cubic RuCoZr2 (space group #225) | r2SCAN | unit-cell volume (Z = 4) 272.3 Å³ | volume per atom 17.02 Å³
InSbSe3 (space group C2/m) | r2SCAN+D3(BJ) | unit cell volume (20 atoms) 522.0 Å³
cubic Sn2Sc6O (space group #225) | r2SCAN | volume of the conventional unit cell (Z = 4) 719.3 Å³
rhombohedral CTe7S16 (space group #166) | HSE06+D3 | cell volume V (hexagonal axes, 72 atoms) 1572 Å³
DyZr2N3 (space group P-3m1) | HSE06 | unit cell volume (6 atoms) 75.94 Å³
orthorhombic Cd5S2Se2Te (space group #44) | Stillinger-Weber (force field) | cell volume V 552.7 Å³ | number of atoms in the cell 20
tetragonal SnRbCsI4 (space group #107) | r2SCAN+rVV10 | volume of the unit cell (Z = 2) 695.7 Å³
GdAgGe (space group P-62m) | vdW-DF3-opt2 | unit-cell volume (Z = 3) 187.8 Å³ | volume per atom 20.87 Å³
orthorhombic Sn2Pb2MgTe5 (space group #44) | r2SCAN | cell volume 646.1 Å³ | number of atoms in the cell 20
rhombohedral AlLuLa2O6 (space group #148) | PBE | conventional cell volume (hexagonal axes) 387.1 Å³ | number of atoms in the cell 30
monoclinic NaAsS2 (space group #9) | PBEsol | cell volume V 363.7 Å³ | number of atoms in the cell 16
rhombohedral Sn2InCuO6 (space group #146) | MACE-MPA-0 (machine-learned potential) | cell volume V (hexagonal axes, Z = 3) 383.7 Å³ | volume per atom 12.79 Å³
monoclinic YSc4N5 (space group #12) | LDA | volume of the conventional unit cell (20 atoms) 230.3 Å³
hexagonal niobium(IV) sulfide (NbS2) (space group #194) | PBE+D3(BJ) | conventional cell volume 108.9 Å³ | number of atoms in the cell 6
hexagonal WSiC2 (space group #186) | SevenNet-l3i5 (machine-learned potential) | unit cell volume 91.62 Å³ | number of atoms in the cell 8
cubic SnCuNi2 (space group #225) | PBEsol | cell volume V 204.8 Å³ | number of formula units Z 4
CsCuSe (space group Cmcm) | MACE-MPA-0+D3(BJ) (machine-learned potential) | cell volume 424.4 Å³ | number of atoms in the cell 12
trigonal V2BiF9 (space group #150) | PBEsol | unit cell volume (12 atoms) 174.8 Å³
Cr5B4 (space group Cmcm) | r2SCAN | cell volume (Z = 4) 319.0 Å³
tetragonal Ga2Cu2PdIrTi2 (space group #115) | r2SCAN | volume of the unit cell (Z = 1) 112.5 Å³ | volume per atom 14.06 Å³
monoclinic TbTl2KCl6 (space group #14) | r2SCAN+rVV10 | volume of the unit cell 608.4 Å³ | number of atoms in the cell 20
monoclinic In6PSb3As2 (space group #5) | r2SCAN+D3(BJ) | volume of the unit cell 736.5 Å³ | number of atoms in the cell 24 | volume per atom 30.69 Å³
Ta3V2 (space group Fmmm) | HSE12 | cell volume V 323.2 Å³ | number of atoms in the cell 20 | volume per atom 16.16 Å³
rhombohedral AgCoBr2 (space group #160) | PBEsol | unit-cell volume (hexagonal axes, 12 atoms) 288.1 Å³
orthorhombic BiPbCdSb (space group #24) | PBEsol | volume of the conventional unit cell (Z = 4) 595.5 Å³
tetragonal NpIn2O6 (space group #136) | r2SCAN | cell volume 240.8 Å³ | number of formula units Z 2 | volume per atom 13.38 Å³
tetragonal indium(II) oxide (InO) (space group #139) | LDA | cell volume V 140.9 Å³ | number of formula units Z 4
monoclinic SnSSe (space group #12) | r2SCAN+D3(BJ) | volume of the unit cell (Z = 8) 593.5 Å³
Ru (space group Im-3m) | EAM (force field) | unit cell volume 26.75 Å³ | number of atoms in the cell 2
LiNb2S4 (space group C2/m) | r2SCAN+rVV10 | unit-cell volume (Z = 2) 251.3 Å³
monoclinic W7Zr24CrN48 (space group #8) | r2SCAN | cell volume 1989 Å³ | number of atoms in the cell 160
C15 ZrFe2 (space group Fd-3m) | r2SCAN | conventional cell volume 356.1 Å³ | number of formula units Z 8 | volume per atom 14.84 Å³